Calculated properties

TiMoS2Te2 in P-6m2
functional: DFT (LDA)
remark: doubtful: the smearing may have much effect on the result
magnetic moment: 0.00 μB/formula unit

Sn3V2S10 in C2/m, No. 12
functional: HSE06+D3(BJ)
remark: another spin order may be lower
magnetic moment: 2.00 μB/formula unit

Ga2ICl7 in C2, No. 5
functional: r²SCAN+rVV10
magnetic moment: 0.00 μB/formula unit

ReTaS4 in P-6m2, No. 187
functional: PW91
magnetic moment: 0.31 μB/formula unit

KMgSb in P4/nmm
functional: r²SCAN+rVV10
magnetic moment: 0.00 μB/formula unit

VTiZr2Te8 in C2/m, No. 12
functional: r²SCAN+rVV10
remark: another spin order may be lower
magnetic moment: 1.49 μB/formula unit

TiRbO2F in Pmm2, No. 25
functional: DFT (r2SCAN)
magnetic moment: 0.00 μB/formula unit

OsBaF6 in R-3, No. 148
functional: DFT (r2SCAN)
magnetic moment: 2.0 μB/formula unit

Co3Ba2O5 in Immm, No. 71
functional: DFT-PBEsol
remark: another spin order may be lower
magnetic moment: 6.82 μB/formula unit

BeBPSO8 in P2
functional: DFT (r2SCAN)
magnetic moment: 0.00 μB/formula unit

Fe3Li2Te2O12 in P1, No. 1
functional: r²SCAN+U
remark: the magnetic order is undecided
magnetic moment: 4.00 μB/formula unit

H6MnO3F3 in R3m, No. 160
functional: DFT (r2SCAN)
remark: another spin order may be lower
magnetic moment: 4.00 μB/formula unit

MgLi3Si4 in P4_1, No. 76
functional: DFT (r2SCAN)
magnetic moment: 0.00 μB/formula unit

Hf4InN3 in P6_3/mmc, No. 194
functional: DFT (r2SCAN)
magnetic moment: 0.00 μB/formula unit

PtLi2H6 in Fm-3m, No. 225
functional: r²SCANh
magnetic moment: 0.00 μB/formula unit

Ir5Pt4Pb in P4/mmm
functional: DFT-PBE
magnetic moment: 0.00 μB/formula unit

TlBa2CuO5 in P4/mmm
functional: DFT (r2SCAN)
magnetic moment: 0.32 μB/formula unit

RuO2 in P42/mnm
functional: r²SCANh
remark: in its own antiferromagnetic order
magnetic moment: 0.00 μB/formula unit

CrVO4-type GaPO4 in Cmcm
functional: DFT (r2SCAN)
magnetic moment: 0.00 μB/formula unit

TlLaOSe in C2/m
functional: DFT (r2SCAN)
magnetic moment: 0.00 μB/formula unit

Al2Cd15Mg2Si6O32 in P-1, No. 2
functional: DFT (r2SCAN)
magnetic moment: 0.00 μB/formula unit

HfNi7 in P-6m2
functional: hybrid DFT (HSE06)
remark: doubtful: the cell isn't fully relaxed; another spin order may be lower
magnetic moment: 4.09 μB/formula unit

C6H8CuN10O2 in P2_1/c, No. 14
functional: r²SCAN+rVV10
magnetic moment: 1.00 μB/formula unit

GaNi2Hf2As in I-42d, No. 122
functional: DFT (r2SCAN)
magnetic moment: 0.00 μB/formula unit